[r²SCAN] La2Fe2O3S2 (I4/mmm): molar heat capacity at constant volume at 50 K = 46.8 J/(mol K), molar heat capacity at constant volume at 100 K = 111.6 J/(mol K), molar heat capacity at constant volume at 200 K = 173.7 J/(mol K), molar heat capacity at constant volume at 298 K = 198.0 J/(mol K), molar heat capacity at constant volume at 600 K = 216.9 J/(mol K), molar heat capacity at constant volume at 1000 K = 221.4 J/(mol K)
[r2SCAN+rVV10] orthorhombic ZrNiBa2S5 (Cmc21, #36): molar heat capacity at constant volume at 50 K = 65.7 J/(mol K), molar heat capacity at constant volume at 100 K = 134.1 J/(mol K), molar heat capacity at constant volume at 200 K = 191.7 J/(mol K), molar heat capacity at constant volume at 298 K = 207.9 J/(mol K), molar heat capacity at constant volume at 600 K = 220.5 J/(mol K), molar heat capacity at constant volume at 1000 K = 223.2 J/(mol K)
[r2SCAN+rVV10] hexagonal Rb2Se2 (P-62m, #189): molar heat capacity at constant volume at 50 K = 62.4 J/(mol K), molar heat capacity at constant volume at 100 K = 85.2 J/(mol K), molar heat capacity at constant volume at 200 K = 95.2 J/(mol K), molar heat capacity at constant volume at 298 K = 97.6 J/(mol K), molar heat capacity at constant volume at 600 K = 99.2 J/(mol K), molar heat capacity at constant volume at 1000 K = 99.6 J/(mol K)
[r²SCAN] cubic perovskite NbBaO3: molar heat capacity at constant volume at 50 K = 17.5 J/(mol K), molar heat capacity at constant volume at 100 K = 44.5 J/(mol K), molar heat capacity at constant volume at 200 K = 83.0 J/(mol K), molar heat capacity at constant volume at 298 K = 101.5 J/(mol K), molar heat capacity at constant volume at 600 K = 118.0 J/(mol K), molar heat capacity at constant volume at 1000 K = 122.0 J/(mol K)